First-principles data

[r²SCAN] C1 Sc5 [R-3m] (remark: the magnetic order is undecided): net spin moment = 0.4 μB/atom
[r²SCAN] Ca5 La1 Tl6 [Cmmm]: hyperbolic bandwidth = 0.00 eV, average interband dielectric loss factor ε″ over the 800–2500 nm band = 31
[r²SCAN] Ag2 Sc3 Sn4 [C2/m]: calculated bandgap = 0.0 eV
[r2SCAN + SOC] Ba2 S5 Sc1 Y1 [Cmc21], conduction electrons: largest ratio of power factor to scattering time at room temperature = 3.6 ×10¹⁰ W/(m K² s), largest ratio of power factor to scattering time at 600 K = 10 ×10¹⁰ W/(m K² s), largest ratio of power factor to scattering time at 900 K = 16 ×10¹⁰ W/(m K² s)
[r²SCAN] KAgC2N2 [R-3m], -1% uniaxial strain along [1-100]: calculated min. direct gap = 3.715 eV
[PBEsol] Cd2 Hg1 S4 Zn1 [Pm], (001) in-plane biaxial strain of +3%: calculated min. direct gap = 0.545 eV
[RPBE] Bi2 Er1 Sc1 [P-3m1], (10-10) surface plane: RPBE ΔE_ads(*N) = 0.18 eV
[r2SCAN+rVV10 with HSE06 band edges] hexagonal Si3N4(10-10) with a trigonal Sb2Te(0001) overlayer (remark: this method failed a lab check: a barrier's change between two metals on one substrate): Schottky barrier height for electrons = 3.65 eV, Schottky barrier height for holes = 2.15 eV